Simulation summary

Ba3AlSb3 (Cmce), electrons; r2SCAN+SOC (remark: The undoped crystal's own electrons and holes change the coefficient by 10 μV/K or more up to 10¹⁸ per cm³ at 600 K and up to 10¹⁹ at 900 K, and the second set's often at heavier doping and lower temperature too. Those values hang on the gap, and on giving electrons and holes the same relaxation time. r2SCAN usually makes a gap too narrow. HSE06 gives these bands a gap of 0.80 eV); maximum PF/τ at 300 K with a Seebeck coefficient of at least 100 μV/K in magnitude: 3.1 ×10¹⁰ W/(m K² s)
Ca2LaAgSe4 (P2/m, #10), p-type carriers; r2SCAN+SOC (remark: The undoped crystal's own electrons and holes change the coefficient by 10 μV/K or more up to 10¹⁸ per cm³ at 900 K, and the second set's often at heavier doping and lower temperature too. Those values hang on the gap, and on giving electrons and holes the same relaxation time. r2SCAN usually makes a gap too narrow. HSE06 gives these bands a gap of 1.75 eV); peak relaxation-time-normalized power factor at 300 K: 23 ×10¹⁰ W/(m K² s); peak relaxation-time-normalized power factor at 600 K: 42 ×10¹⁰ W/(m K² s); peak relaxation-time-normalized power factor at 900 K: 50 ×10¹⁰ W/(m K² s)
LaTe2 (Pma2, #28), p-type carriers; r2SCAN+SOC (remark: The undoped crystal's own electrons and holes change the coefficient by 10 μV/K or more up to 10²⁰ per cm³ at 300 K, up to 10²⁰ at 600 K and up to 10²⁰ at 900 K, and the second set's often at heavier doping and lower temperature too. Those values hang on the overlap, and on giving electrons and holes the same relaxation time. r2SCAN can close a real gap. HSE06 gives these bands no gap); peak relaxation-time-normalized power factor at 300 K: 23 ×10¹⁰ W/(m K² s); peak relaxation-time-normalized power factor at 600 K: 42 ×10¹⁰ W/(m K² s); peak relaxation-time-normalized power factor at 900 K: 53 ×10¹⁰ W/(m K² s)
SrCa3Ge2 (Pmc21), electrons; HSE06+SOC; peak relaxation-time-normalized power factor at 600 K: 22 ×10¹⁰ W/(m K² s); peak relaxation-time-normalized power factor at 900 K: 40 ×10¹⁰ W/(m K² s)
Ba2La2O5 (Pnma, #62), mobile electrons; r2SCAN+SOC; peak relaxation-time-normalized power factor at 300 K: 3.1 ×10¹⁰ W/(m K² s); peak relaxation-time-normalized power factor at 600 K: 7.4 ×10¹⁰ W/(m K² s); peak relaxation-time-normalized power factor at 900 K: 12 ×10¹⁰ W/(m K² s)
SrMo2O4(AsO4)2 (P21/c, #14), p-type carriers; r2SCAN+SOC (remark: The holes are so heavy that they may hop rather than move in bands, which the calculation assumes); peak relaxation-time-normalized power factor at 300 K: 6.6 ×10¹⁰ W/(m K² s); peak relaxation-time-normalized power factor at 600 K: 7.0 ×10¹⁰ W/(m K² s)
CaZn2P2 (P-3m1, #164), p-type carriers; r2SCAN+SOC (remark: The undoped crystal's own electrons and holes change the coefficient by 10 μV/K or more up to 10¹⁸ per cm³ at 900 K, and the second set's often at heavier doping and lower temperature too. Those values hang on the gap, and on giving electrons and holes the same relaxation time. r2SCAN usually makes a gap too narrow. HSE06 gives these bands a gap of 1.51 eV); maximum PF/τ at 300 K with a Seebeck coefficient of at least 100 μV/K in magnitude: 7.5 ×10¹⁰ W/(m K² s)
BaZn3ScGaO7 (P63mc, #186), p-type carriers; r2SCAN+SOC; peak relaxation-time-normalized power factor at 300 K: 22 ×10¹⁰ W/(m K² s); peak relaxation-time-normalized power factor at 600 K: 38 ×10¹⁰ W/(m K² s); peak relaxation-time-normalized power factor at 900 K: 44 ×10¹⁰ W/(m K² s)
SrPdF4 (I4/mcm, #140), mobile electrons; r2SCAN+SOC; peak relaxation-time-normalized power factor at 300 K: 13 ×10¹⁰ W/(m K² s); peak relaxation-time-normalized power factor at 600 K: 24 ×10¹⁰ W/(m K² s); peak relaxation-time-normalized power factor at 900 K: 26 ×10¹⁰ W/(m K² s)
InSiTe3 (C2/m), holes; HSE06+SOC; peak relaxation-time-normalized power factor at 300 K: 9.3 ×10¹⁰ W/(m K² s); peak relaxation-time-normalized power factor at 600 K: 22 ×10¹⁰ W/(m K² s); peak relaxation-time-normalized power factor at 900 K: 30 ×10¹⁰ W/(m K² s)
Ca(HSeO3)2·H2O (P-1, #2), p-type carriers; r2SCAN+SOC (remark: The holes are so heavy that they may hop rather than move in bands, which the calculation assumes); peak relaxation-time-normalized power factor at 300 K: 6.3 ×10¹⁰ W/(m K² s); peak relaxation-time-normalized power factor at 600 K: 5.3 ×10¹⁰ W/(m K² s); peak relaxation-time-normalized power factor at 900 K: 5.2 ×10¹⁰ W/(m K² s)
Bi4GeS7 (Cm), electrons; r2SCAN+SOC (remark: The undoped crystal's own electrons and holes change the coefficient by 10 μV/K or more up to 10¹⁹ per cm³ at 600 K and up to 10¹⁹ at 900 K, and the second set's often at heavier doping and lower temperature too. Those values hang on the gap, and on giving electrons and holes the same relaxation time. r2SCAN usually makes a gap too narrow. HSE06 gives these bands a gap of 0.56 eV); peak relaxation-time-normalized power factor at 300 K: 2.5 ×10¹⁰ W/(m K² s); peak relaxation-time-normalized power factor at 600 K: 6.4 ×10¹⁰ W/(m K² s); peak relaxation-time-normalized power factor at 900 K: 14 ×10¹⁰ W/(m K² s)
MgSiP2 (Pna21), holes; r2SCAN+SOC; peak relaxation-time-normalized power factor at 300 K: 13 ×10¹⁰ W/(m K² s); peak relaxation-time-normalized power factor at 600 K: 30 ×10¹⁰ W/(m K² s); peak relaxation-time-normalized power factor at 900 K: 41 ×10¹⁰ W/(m K² s)
BiSF (Pnma, #62), mobile electrons; r2SCAN+SOC; peak relaxation-time-normalized power factor at 300 K: 12 ×10¹⁰ W/(m K² s); peak relaxation-time-normalized power factor at 600 K: 24 ×10¹⁰ W/(m K² s); peak relaxation-time-normalized power factor at 900 K: 36 ×10¹⁰ W/(m K² s)
BaPbF6 (R-3, #148), p-type carriers; r2SCAN+SOC (remark: The holes are so heavy that they may hop rather than move in bands, which the calculation assumes); peak relaxation-time-normalized power factor at 300 K: 18 ×10¹⁰ W/(m K² s); peak relaxation-time-normalized power factor at 600 K: 19 ×10¹⁰ W/(m K² s); peak relaxation-time-normalized power factor at 900 K: 19 ×10¹⁰ W/(m K² s)
SrZr(BO3)2 (R-3), electrons; HSE06+SOC; peak relaxation-time-normalized power factor at 300 K: 19 ×10¹⁰ W/(m K² s); peak relaxation-time-normalized power factor at 600 K: 26 ×10¹⁰ W/(m K² s); peak relaxation-time-normalized power factor at 900 K: 25 ×10¹⁰ W/(m K² s)
Li2ZrF6 (P-31m, #162), mobile electrons; r2SCAN+SOC (remark: The electrons are so heavy that they may hop rather than move in bands, which the calculation assumes); peak relaxation-time-normalized power factor at 300 K: 12 ×10¹⁰ W/(m K² s); peak relaxation-time-normalized power factor at 600 K: 12 ×10¹⁰ W/(m K² s); peak relaxation-time-normalized power factor at 900 K: 9.8 ×10¹⁰ W/(m K² s)
ordered Sr0.2Ca0.8O (C2/m, #12), mobile electrons; r2SCAN+SOC; peak relaxation-time-normalized power factor at 300 K: 11 ×10¹⁰ W/(m K² s); peak relaxation-time-normalized power factor at 600 K: 32 ×10¹⁰ W/(m K² s); peak relaxation-time-normalized power factor at 900 K: 57 ×10¹⁰ W/(m K² s)
CsH5P2O6 (C2/c, #15), mobile electrons; HSE06+SOC; peak relaxation-time-normalized power factor at 300 K: 9.3 ×10¹⁰ W/(m K² s); peak relaxation-time-normalized power factor at 600 K: 21 ×10¹⁰ W/(m K² s); peak relaxation-time-normalized power factor at 900 K: 26 ×10¹⁰ W/(m K² s)
Ba2SrTeO6 (R-3, #148), mobile electrons; HSE06+SOC; peak relaxation-time-normalized power factor at 300 K: 2.7 ×10¹⁰ W/(m K² s); peak relaxation-time-normalized power factor at 600 K: 9.0 ×10¹⁰ W/(m K² s); peak relaxation-time-normalized power factor at 900 K: 20 ×10¹⁰ W/(m K² s)
RbLiSO4 (P21/c, #14), p-type carriers; r2SCAN+SOC (remark: The holes are so heavy that they may hop rather than move in bands, which the calculation assumes); peak relaxation-time-normalized power factor at 300 K: 4.7 ×10¹⁰ W/(m K² s); peak relaxation-time-normalized power factor at 900 K: 4.4 ×10¹⁰ W/(m K² s)
IrSbSe4 (C2/m, #12), mobile electrons; r2SCAN+SOC (remark: The undoped crystal's own electrons and holes change the coefficient by 10 μV/K or more up to 10¹⁸ per cm³ at 600 K and up to 10¹⁹ at 900 K, and the second set's often at heavier doping and lower temperature too. Those values, of which some even have their sign reversed, hang on the gap, and on giving electrons and holes the same relaxation time. r2SCAN usually makes a gap too narrow. HSE06 gives these bands a gap of 0.95 eV); peak relaxation-time-normalized power factor at 300 K: 21 ×10¹⁰ W/(m K² s); peak relaxation-time-normalized power factor at 600 K: 44 ×10¹⁰ W/(m K² s); peak relaxation-time-normalized power factor at 900 K: 58 ×10¹⁰ W/(m K² s)
Te2Se (R3m), holes; r2SCAN+SOC (remark: The undoped crystal's own electrons and holes change the coefficient by 10 μV/K or more up to 10¹⁹ per cm³ at 600 K and up to 10²⁰ at 900 K, and the second set's often at heavier doping and lower temperature too. Those values, of which some even have their sign reversed, hang on the gap, and on giving electrons and holes the same relaxation time. r2SCAN usually makes a gap too narrow. HSE06 gives these bands a gap of 0.41 eV); peak relaxation-time-normalized power factor at 300 K: 56 ×10¹⁰ W/(m K² s); peak relaxation-time-normalized power factor at 600 K: 120 ×10¹⁰ W/(m K² s); peak relaxation-time-normalized power factor at 900 K: 160 ×10¹⁰ W/(m K² s)
PtSnS4 (C2/m), holes; HSE06+SOC; peak relaxation-time-normalized power factor at 300 K: 8.0 ×10¹⁰ W/(m K² s); peak relaxation-time-normalized power factor at 600 K: 21 ×10¹⁰ W/(m K² s); peak relaxation-time-normalized power factor at 900 K: 33 ×10¹⁰ W/(m K² s)
double perovskite Ba2ScTaO6 (Fm-3m), electrons; HSE06+SOC; peak relaxation-time-normalized power factor at 300 K: 15 ×10¹⁰ W/(m K² s); peak relaxation-time-normalized power factor at 600 K: 50 ×10¹⁰ W/(m K² s); peak relaxation-time-normalized power factor at 900 K: 88 ×10¹⁰ W/(m K² s)
C4H6N11NaO2 (C2/c, #15), p-type carriers; r2SCAN+SOC; peak relaxation-time-normalized power factor at 300 K: 5.6 ×10¹⁰ W/(m K² s); peak relaxation-time-normalized power factor at 600 K: 8.9 ×10¹⁰ W/(m K² s); peak relaxation-time-normalized power factor at 900 K: 10 ×10¹⁰ W/(m K² s)
Sb2Se3 (P21/m, #11), mobile electrons; r2SCAN+SOC (remark: The undoped crystal's own electrons and holes change the coefficient by 10 μV/K or more up to 10¹⁹ per cm³ at 600 K and up to 10¹⁹ at 900 K, and the second set's often at heavier doping and lower temperature too. Those values, of which some even have their sign reversed, hang on the gap, and on giving electrons and holes the same relaxation time. r2SCAN usually makes a gap too narrow. HSE06 gives these bands a gap of 0.42 eV); peak relaxation-time-normalized power factor at 300 K: 8.2 ×10¹⁰ W/(m K² s); peak relaxation-time-normalized power factor at 900 K: 41 ×10¹⁰ W/(m K² s)
CuPt-ordered Ga0.5Al0.5As (R3m, #160), mobile electrons; HSE06+SOC; maximum PF/τ at 300 K with a Seebeck coefficient of at least 100 μV/K in magnitude: 1.3 ×10¹⁰ W/(m K² s); maximum PF/τ at 600 K with a Seebeck coefficient of at least 100 μV/K in magnitude: 44 ×10¹⁰ W/(m K² s)
HfSnS3 (Pnma), electrons; r2SCAN+SOC; peak relaxation-time-normalized power factor at 300 K: 15 ×10¹⁰ W/(m K² s); peak relaxation-time-normalized power factor at 600 K: 28 ×10¹⁰ W/(m K² s); peak relaxation-time-normalized power factor at 900 K: 39 ×10¹⁰ W/(m K² s)
SrGaPO (P63mc, #186), p-type carriers; HSE06+SOC; peak relaxation-time-normalized power factor at 300 K: 11 ×10¹⁰ W/(m K² s); peak relaxation-time-normalized power factor at 600 K: 31 ×10¹⁰ W/(m K² s); peak relaxation-time-normalized power factor at 900 K: 50 ×10¹⁰ W/(m K² s)
PdP2O6 (C2/c, #15), mobile electrons; r2SCAN+SOC; peak relaxation-time-normalized power factor at 300 K: 8.0 ×10¹⁰ W/(m K² s); peak relaxation-time-normalized power factor at 600 K: 9.6 ×10¹⁰ W/(m K² s); peak relaxation-time-normalized power factor at 900 K: 8.3 ×10¹⁰ W/(m K² s)
SiO2 (Cmc21, #36), mobile electrons; HSE06+SOC; peak relaxation-time-normalized power factor at 300 K: 3.3 ×10¹⁰ W/(m K² s); peak relaxation-time-normalized power factor at 600 K: 8.7 ×10¹⁰ W/(m K² s); peak relaxation-time-normalized power factor at 900 K: 14 ×10¹⁰ W/(m K² s)